Computed values

| compound | symmetry | method | result |
|---|---|---|---|
| TaNbCN | R3m | MACE-MPA-0 (machine-learned potential) | unit cell volume (hexagonal axes, Z = 3) 133.9 Å³ |
| KBaI3 | Pnma | r²SCAN+rVV10 | volume of the unit cell 871.4 Å³; number of atoms in the cell 20 |
| orthorhombic Ti2CrN3 | Immm, #71 | PET-OMat-S (machine-learned potential) | unit cell volume 111.8 Å³; number of atoms in the cell 12 |
| orthorhombic Cs3Ge2I4Br3 | Immm, #71 | r²SCAN+rVV10 | unit cell volume (Z = 2) 965.0 Å³ |
| Tl3SO3F3 | R3 | DFT-r2SCAN | cell volume V (hexagonal axes) 669.5 Å³; number of formula units Z 3 |
| rhombohedral CdPbO3 | R-3, #148 | SevenNet-0 (machine-learned potential) | cell volume V (hexagonal axes, Z = 6) 442.0 Å³ |
| HfSiO4 | P63mc | GAM | cell volume V (Z = 2) 274.3 Å³ |
| monoclinic Ba4Mo2S7O | C2/m, #12 | DFT-PBEsol | unit cell volume 639.5 Å³; number of formula units Z 2 |
| triclinic LiMn11Ge11O33(CO3) | P1, #1 | DFT-HSE06 | unit cell volume (Z = 1) 715.2 Å³ |
| hexagonal CoZnB | P6/mmm, #191 | DFT-r2SCAN | volume of the unit cell (6 atoms) 70.56 Å³ |
| scheelite calcium tungstate | - | DFT-PBEsol | conventional cell volume (24 atoms) 308.2 Å³ |
| rhombohedral Ru2Co3Si10 | R-3m, #166 | AM05 | unit cell volume (hexagonal axes, 45 atoms) 603.8 Å³ |
| tetragonal NaCu2VSe4 | P-42m, #111 | DFT-PBEsol | cell volume V 213.5 Å³; number of atoms in the cell 8 |
| hexagonal TaSeS | P6_3/mmc, #194 | DFT-r2SCAN | volume of the conventional unit cell (Z = 4) 254.4 Å³ |
| orthorhombic MoAl | Cmcm, #63 | DFT-PBEsol | volume of the unit cell (8 atoms) 119.5 Å³; volume per atom 14.93 Å³ |
| hexagonal YbHg2 | P6/mmm, #191 | DFT-PBEsol | unit cell volume 69.96 Å³; number of formula units Z 1; volume per atom 23.32 Å³ |
| monoclinic SrPdZrS3 | P2_1/m, #11 | DFT-r2SCAN | volume of the unit cell 253.1 Å³; number of atoms in the cell 12; volume per atom 21.09 Å³ |
| tetragonal Pb2CuO2F2 | I4/mmm, #139 | DFT-HSE06 | volume of the conventional unit cell 206.2 Å³; number of formula units Z 2 |
| Ti6InSb2 | P-62m | DFT-r2SCAN | conventional cell volume (9 atoms) 170.5 Å³; volume per atom 18.95 Å³ |
| Li4AlGa3C4 | P-43m | r²SCAN+D3(BJ) | volume of the unit cell (12 atoms) 120.5 Å³; volume per atom 10.04 Å³ |
| PdCuIn4 | I422 | SCAN+rVV10 | cell volume 232.6 Å³; number of atoms in the cell 12 |
| monoclinic Ac2RuO6 | P2_1/c, #14 | DFT-r2SCAN | unit cell volume 281.5 Å³; number of atoms in the cell 18; volume per atom 15.64 Å³ |
| orthorhombic ZrTi3O8 | C222, #21 | DFT-PBE | cell volume (24 atoms) 298.1 Å³ |
| MoNb3C2N2 | P4/mmm | PET-OMat-S (machine-learned potential) | unit cell volume (8 atoms) 87.96 Å³ |